Simulation summary

At the HSE level, LiBTe2 (#122) (remark: without LO-TO splitting) shows a highest-frequency Γ mode without LO–TO splitting of 564 1/cm.
At the r²SCAN level, Y2Ni3RuGe4 (P-4m2) shows a Fermi-level DOS projected onto Y 4d orbitals (per eV per Y atom) of 0.47, a Fermi-level DOS projected onto Ni 3d orbitals (per eV per Ni atom) of 0.30, a Fermi-level DOS projected onto Ru 4d orbitals (per eV per Ru atom) of 0.52, a Fermi-level DOS projected onto Ge 4s orbitals (per eV per Ge atom) of 0.031 and a Fermi-level DOS projected onto Ge 4p orbitals (per eV per Ge atom) of 0.19.
According to r²SCAN, Ta3NpRb2O12 (#166) has a hull distance of 33 meV atom⁻¹, an E_coh of 6.41 eV/atom, a calculated density of 6.42 g cm⁻³ and a SOC-corrected formation energy of -2.887 eV/atom.
At the r²SCAN level, GaPSeS3 (P1) shows an electronic contribution to the dielectric constant of 5.47, an ionic dielectric constant of 2.73, an index of refraction (n) of 2.34, a n_max − n_min of 0.079, a reflectivity below the band gap of 0.161 and an electronic dipole polarizability of 20.4 Å³ per formula unit.
At the r2SCAN+SOC level, positive charge carriers (holes) in CuC4ONH7Cl (#12) (remark: The holes are so heavy that they may hop rather than move in bands, which the calculation assumes) shows a S (900 K, doping 1e+18 cm⁻³) of 785 μV K⁻¹, a S (900 K, doping 1e+19 cm⁻³) of 586 μV K⁻¹, a S (900 K, doping 1e+20 cm⁻³) of 387 μV K⁻¹ and a S (900 K, doping 1e+21 cm⁻³) of 182 μV K⁻¹.
According to r²SCAN, Y6Si5 (#72) has a free-carrier plasma frequency of 1.65 eV, a v_F,rms of 2.24 ×10⁵ m/s, a bulk resistivity × electron mean free path of 46.6 ×10⁻¹⁶ Ω m², a lowest plasma frequency ω_p of 1.34 eV, an ω_p,max of 1.85 eV and a ρλ product along the best axis of 42.5 ×10⁻¹⁶ Ω m².
According to HSE, K3CO3F (#167) has an electronic contribution to the dielectric constant of 2.15, an index of refraction (n) of 1.47, a n_max − n_min of 0.084, a reflectivity below the band gap of 0.036 and an electronic dipole polarizability of 8.48 Å³ per formula unit.
According to r²SCAN, In4YBa3 (#123) has an elastic modulus c11 of 37.6 GPa, an elastic modulus c12 of 26.1 GPa, an elastic modulus c13 of 27.0 GPa, an elastic modulus c33 of 43.4 GPa, an elastic modulus c44 of 25.8 GPa and an elastic modulus c66 of 30.5 GPa.
According to r²SCAN, RuNiMnGe (#216) has a logarithmic volume derivative of the magnetic moment of 0.23 and a modulus of hydrostatic compression of 202 GPa.
According to r²SCAN, SnPt4Y2Si3 (#115) has an E_form of -1.05 eV/atom.
According to PET-MAD-S 1.6 (machine-learned potential), Hg2Cd2SSe3 (#6) has an E_form of -0.51 eV/atom.
At the r²SCAN level, Zn2CaTeO6 (#146) shows an rms thermal displacement of O atoms parallel to c at 298 K of 0.102 Å and an rms vibrational amplitude of oxygen in a direction perpendicular to c at 298 K of 0.088 Å.